Simulation summary

According to r2SCAN, CaCu2Ga (space group R-3m) has a quadrupole coupling size (Cu) of 33.4 MHz, a highest NQR line (Cu) of 16.7 MHz, a field gradient Vzz (Ga) of 10.1 ×10²¹ V/m², a field gradient's asymmetry (Ga) of 0.00, a quadrupole coupling size (Ga) of 41.6 MHz and a highest NQR line (Ga) of 20.8 MHz.
At the r2SCAN shifted to the HSE06 gap level, orthorhombic ordered In0.5Al0.5N (space group Pmc21, no. 26) shows a calculated onset above band gap of 0.07 eV, an onset of direct absorption at 10 per μm of 3.62 eV, a direct absorption at 589 nm of 0.00 per μm and an efficiency of an ideal solar cell 0.5 μm thick by direct absorption of 10.4 %.